When rhombohedral Sc$_{3}$S$_{2}$ [No. 166] is calculated with PBEsol, the unit cell volume (hexagonal axes, Z = 3) is 283.1 Å³.